Within GFN1-xTB (tight binding), CdPb3Se2Te2 [R-3m] is found to have a volume of the conventional unit cell (hexagonal axes) of 665.0 Å³ and a number of atoms in the cell of 24.

Within r²SCAN+U, Li2Cu2S3O12 [C2/c] is found to have a volume of the conventional unit cell (Z = 4) of 873.2 Å³.

Within DFT-r2SCAN, CaLiAsO4 [Cmcm] is found to have a volume of the conventional unit cell (Z = 4) of 352.8 Å³.

Within DFT (LDA), HgSrSi [P6_3/mmc] is found to have a volume of the conventional unit cell (6 atoms) of 146.7 Å³.

Within PET-OMAD-S (machine-learned potential), AlAg [Cmmm] is found to have a volume of the conventional unit cell of 225.9 Å³ and a number of formula units Z of 6.

NiGe2O5 [R3] was studied in r²SCAN+U, where its volume of the conventional unit cell (hexagonal axes, Z = 6) equals 568.3 Å³.

Within DFT-r2SCAN, Hf3BPb [Pm-3m] is found to have a volume of the conventional unit cell (Z = 1) of 97.08 Å³.

Within r²SCAN+U, V4Cs2O9 [I-42d] is found to have a volume of the conventional unit cell (Z = 4) of 1004 Å³.

Within PET-OMat-S (machine-learned potential), GaAuZr2 [Pmm2] is found to have a volume of the conventional unit cell of 77.93 Å³ and a number of atoms in the cell of 4.

Within PET-OMAD-S (machine-learned potential), In6CuSb2 [P-62c] is found to have a volume of the conventional unit cell of 454.6 Å³ and a number of atoms in the cell of 18.

Mn4ZrCaSi4 [C2/m] was studied in PET-OMat-S (machine-learned potential), where its volume of the conventional unit cell (Z = 2) equals 303.0 Å³.

Within AM05, Zr3HfO8 [Pm-3m] is found to have a volume of the conventional unit cell of 129.2 Å³ and a number of formula units Z of 1.

Nb2W [P-1] was studied in DFT-PBEsol, where its volume of the conventional unit cell (6 atoms) equals 100.6 Å³ and its volume per atom equals 16.76 Å³.

ε-ZrH2 [I4/mmm] was studied in DFT-r2SCAN, where its volume of the conventional unit cell (6 atoms) equals 54.84 Å³.

Ca2CoPtN2 [Pmmm] was studied in MACE-MPA-0 (machine-learned potential), where its volume of the conventional unit cell (Z = 1) equals 95.32 Å³.

BiHgP [R3m] was studied in DFT-r2SCAN (remark: doubtful: it relaxed to a cell whose proportions differ from the given one's by over 8%), where its volume of the conventional unit cell (hexagonal axes) equals 273.2 Å³ and its number of formula units Z equals 3.

Mg2SnGeO6 [Cm] was studied in rigid-ion Morse (force field), where its volume of the conventional unit cell equals 238.1 Å³ and its number of formula units Z equals 2.

Within MACE-MPA-0 (machine-learned potential), RuWTa4 [P4/mmm] is found to have a volume of the conventional unit cell of 102.3 Å³ and a number of formula units Z of 1.

alpha-GeTe [R3m] was studied in DFT-r2SCAN, where its volume of the conventional unit cell (hexagonal axes, 6 atoms) equals 167.3 Å³.

AlGeTe [R-3m] was studied in r²SCAN+rVV10, where its volume of the conventional unit cell (hexagonal axes, 18 atoms) equals 506.7 Å³ and its volume per atom equals 28.15 Å³.

Mo2BH [Cmcm] was studied in DFT-r2SCAN, where its volume of the conventional unit cell equals 153.8 Å³ and its number of atoms in the cell equals 16.

Within r²SCAN+rVV10, AgTl4K3Cl8 [R-3m] is found to have a volume of the conventional unit cell (hexagonal axes, 48 atoms) of 1424 Å³.

Within DFT-PBEsol, GeHf3O8 [P-4m2] is found to have a volume of the conventional unit cell (Z = 1) of 328.0 Å³.

Within DFT-r2SCAN, ZrLiRb2OF5 [I4mm] is found to have a volume of the conventional unit cell (20 atoms) of 305.2 Å³.